Simulation summary

1. FeCoRhSbAs4 (space group P1): r2SCAN+rVV10 unit-cell volume (80 atoms) 1327 Å³
2. SrCuNiAs2 (space group I-4m2, no. 119): PET-OMat-S (machine-learned potential) volume of the conventional unit cell 183.3 Å³, number of atoms in the cell 10
3. LiScHf2O6 (space group R3): SevenNet-0+D3(BJ) (machine-learned potential) unit cell volume (hexagonal axes) 351.6 Å³, number of formula units Z 3
4. HfNb6Sn6 (space group P6/mmm, no. 191): r2SCAN meta-GGA volume of the unit cell (Z = 1) 272.2 Å³, volume per atom 20.94 Å³